Calculations on TiAu (P4/mmm) with r2SCAN yield a compression modulus of 151 GPa.
With LAK, we obtain for Co3Al2Si3O12 (Ia-3d) a compression modulus of 185 GPa.
With r2SCAN, we obtain for V3Mo2Ru (Cmmm) a compression modulus of 251 GPa.
With r2SCAN, we obtain for orthorhombic yttrium orthoferrite a compression modulus of 193 GPa.
With PBEsol, we obtain for CoNiTe2O2 (P4mm) a compression modulus of 104 GPa.
Calculations on IrCaP (P-6m2) with PBEsol yield a compression modulus of 109 GPa.
Calculations on PrAsTe (Pnma) with r2SCAN+rVV10 yield a compression modulus of 67 GPa.
Calculations on SnKPS4 (P21) with r2SCAN yield a compression modulus of 14 GPa.
Calculations on rock-salt gallium antimonide with PBEsol yield a compression modulus of 65 GPa. In the lab, GaSb (cubic, F-43m) shows a bulk modulus of 55 GPa.
With r2SCAN, we obtain for Sc6NiPd5 (Immm) a compression modulus of 120 GPa.
Calculations on CuTiP2O8 (P21/m) with r2SCAN yield a compression modulus of 39 GPa.
With r2SCAN, we obtain for InCuCoZr (F-43m) a compression modulus of 130 GPa.
Calculations on monoclinic erbium nickelate with r2SCAN+U yield a compression modulus of 200 GPa.
With r2SCAN+rVV10, we obtain for Bi5S7 (C2/m) a compression modulus of 44 GPa.
Calculations on AlMn6Si (P4/mmm) with r2SCAN yield a compression modulus of 126 GPa.
With r2SCAN, we obtain for KNaTc2O6 (Fm-3m) a compression modulus of 207 GPa.